Within r2SCAN+U, Cr2 O3 (P21/c) is found to have a volume of the unit cell of 192.4 Å³, a number of formula units Z of 4 and a volume per atom of 9.620 Å³.
Within DFT (r2SCAN), Sm2Sn2O7 (Fd-3m) is found to have a volume of the unit cell of 1169 Å³, a number of formula units Z of 8 and a volume per atom of 13.28 Å³.
Pd8Pb2Bi (C2/m) was studied in DFT (PBEsol), where its volume of the unit cell equals 375.6 Å³ and its number of atoms in the cell equals 22.
Within MEAM (force field), Mn5Ni (Pmmm) is found to have a volume of the unit cell of 73.89 Å³ and a number of formula units Z of 1.
Mg2AlSi2 (Immm) was studied in hybrid DFT (HSE06), where its volume of the unit cell equals 180.1 Å³ and its number of atoms in the cell equals 10.
Cl16 Ga4 Hg11 P4 (C2/m) was studied in PET-OMAD-S (machine-learned potential), where its volume of the unit cell (70 atoms) equals 2065 Å³.
Within DFT (PBEsol), Cr1 Mg2 O6 Sc1 (C2/m) is found to have a volume of the unit cell of 204.1 Å³, a number of atoms in the cell of 20 and a volume per atom of 10.20 Å³.
As2 Be2 Mg1 (P-3m1) was studied in PET-OMAD-S (machine-learned potential), where its volume of the unit cell (Z = 1) equals 78.62 Å³.
Within DFT (r2SCAN), Co3 La1 Si2 (Imma) is found to have a volume of the unit cell of 338.4 Å³, a number of atoms in the cell of 24 and a volume per atom of 14.10 Å³.
Within DFT (PBEsol), Hf5 Pt3 (P4/mmm) is found to have a volume of the unit cell (8 atoms) of 148.5 Å³.
Ag1 I3 Pb1 (R-3) was studied in r2SCAN+rVV10, where its volume of the unit cell (hexagonal axes, Z = 6) equals 1114 Å³.
Within DFT (PBEsol), Nb5 S12 Ta1 Zr2 (P1) is found to have a volume of the unit cell of 408.6 Å³ and a number of atoms in the cell of 20.